Q: What does r²SCAN give for rubidium hexafluoroiridate(V) (P$\bar{1}$)?
A: The electron DOS effective mass is 25 m0, the effective DOS N$_c$ (T = 300 K) is 3.1e+21 cm⁻³, the energy offset of the next same-spin conduction band is 0.00 eV, the hole density-of-states effective mass is 28 m0, the N$_v$ at 300 K is 3.8e+21 cm⁻³ and the separation of the two highest valence bands in the VBM spin channel is 0.49 eV.